Simulation summary

We ran r2SCAN on intermetallic PtNi2 (Immm) and found that its total magnetic moment per formula unit is 1.96 μB.

When CuTi2TaS6 (copper titanium tantalum sulfide) (P-31m) is calculated with r²SCAN+rVV10, the magnetic moment is 0.00 μB per formula unit.

When intermetallic Mn3Sn (Pm-3m) is calculated with r2SCAN (remark: not the ground state), the total magnetic moment is 11.27 μB per formula unit.

We ran PBEsol+U on Hg2MnZnS2Se2 (P1) and found that its total magnetic moment is 0.00 μB per formula unit.

We ran r2SCAN on dirubidium chromium tetrachloride (I4/mmm) and found that its total spin moment per formula unit is 4.00 μB.

We ran r2SCAN on β-divanadium nitride (P-31m) and found that its magnetic moment is 0.00 μB per formula unit.

When Li3Al2VO6 (lithium aluminum vanadium oxide) (C2/m) is calculated with r²SCAN+U, the total spin moment is 0.00 μB/formula unit.

We ran mTASK on C6Mn2N6Ru (P-31m) and found that its magnetic moment per formula unit is 0.00 μB.

We ran r²SCAN+U on BKMnO3 (P2_13) and found that its net moment is 0.00 μB/formula unit.

We ran r2SCAN on intermetallic Ti3Ni2Zn3 (P4/mmm) and found that its net magnetic moment is 0.00 μB/formula unit.

We ran r²SCAN+rVV10 on Ti3Cr2Ge3 (titanium chromium germanide) (P6_3/mcm) and found that its total spin moment per formula unit is 0.00 μB.

When NiAs-type manganese monoantimonide is calculated with r2SCAN, the total spin moment is 3.73 μB per formula unit.

We ran r²SCAN+U+rVV10 on YBiCoO6 (yttrium bismuth cobalt oxide) (Pna2_1) and found that its magnetic moment per formula unit is 0.00 μB.

When MnMo2S2Se4 (P3m1) is calculated with HSE06 (remark: not the ground state), the total spin moment is 3.00 μB per formula unit.

When TiS2 (R-3m) is calculated with vdW-DF3-opt2, the magnetic moment per formula unit is 0.00 μB.

When NbV3O8 (niobium vanadium oxide) (Cmmm) is calculated with PBEsol, the total spin moment is 3.99 μB per formula unit.